Calculated properties

MACE-MPA-0 (machine-learned potential) run on Y5Sc3As8 [R-3m], neutral As vacancy (next to 3 Sc and 3 Y), 32-atom cell, from the pure elements finished: formation energy E_f = 2.97 eV
r²SCAN+D3(BJ) run on NSbSr2Zn [P21/m], neutral V_Sb defect, relative to the pure elements, supercell of 30 atoms (remark: doubtful: it includes the strain energy of another functional's geometry) finished: formation energy E_f = 3.84 eV
r²SCAN+rVV10 run on Ge4Si3 [Cm], neutral Li interstitial, 42-atom cell, Ge-rich finished: formation energy E_f = 0.41 eV
HSE06 run on ZrTeS4, neutral Te vacancy in a sheet, 36-atom cell, from the pure elements (remark: doubtful: it includes the strain energy of another functional's geometry) finished: formation energy E_f = 3.40 eV
LDA run on Hf2Sn2S7Se [Pm], neutral Se-on-Sn antisite (next to 6 S), 24-atom cell, from the pure elements (remark: doubtful: it includes the strain energy of another functional's geometry) finished: formation energy E_f = 1.75 eV
rev-vdW-DF2 run on Sr2IrGa2 [C2/m], neutral Ga vacancy (9-fold site), 30-atom cell, from the pure elements (remark: doubtful: it includes the strain energy of another functional's geometry) finished: formation energy E_f = 1.39 eV
PBEsol run on AlCu2GaPd2Zr2 [P-4m2], neutral Pd_Al defect, relative to the pure elements, supercell of 32 atoms finished: formation energy E_f = 0.65 eV
BEEF-vdW run on Cu11NiPt4 [Fmmm], neutral Pt_Cu defect (site 5 of 5), relative to the pure elements, supercell of 32 atoms (remark: doubtful: it includes the strain energy of another functional's geometry) finished: formation energy E_f = 0.42 eV